DFT results

1. PtCoO2 on β-Ga2O3(001): r²SCAN with HSE06 band edges (remark: this method failed its lab check) φ$_{Bn}$ 1.43 eV, φ$_{Bp}$ 2.76 eV